r2SCAN+rVV10 gives Si2O3Cl2 [I-42d] a unit cell volume (Z = 8) of 1147 Å³ and a volume per atom of 20.48 Å³. PET-OMAD-S (machine-learned potential) gives SnCd3Se2Te2 [C2/m] a unit cell volume of 409.2 Å³ and a number of atoms in the cell of 16. GFN1-xTB (tight binding) predicts that Sn₃SiGe₄ [P-43m] has a unit cell volume of 213.4 Å³ and a number of atoms in the cell of 8. DFT (PBEsol) gives TiZn2Sb [P4/mmm] a unit cell volume of 66.84 Å³ and a number of atoms in the cell of 4. r2SCAN+rVV10 predicts that Tl₂Cd₃C₄N₈ [C2/m] has a unit cell volume of 519.5 Å³ and a number of formula units Z of 2. DFT (LDA) gives SnMgLi₂Se₄ [I-4] a unit cell volume (Z = 2) of 391.9 Å³. DFT (PBEsol) gives Mo₂ZrHfGe₂ [I4mm] a unit cell volume of 205.8 Å³, a number of formula units Z of 2 and a volume per atom of 17.15 Å³. DFT (r2SCAN) predicts that MnCaC [P4₂/mmc] has a unit cell volume of 104.0 Å³ and a number of formula units Z of 2.